Computed values

Within r2SCAN+rVV10, Ba3Ce2ZrAs6 [C2/m] is found to have a hull distance of 22 meV/atom, a cohesion energy of 4.74 eV per atom and a theoretical density of 5.82 g/cm^3.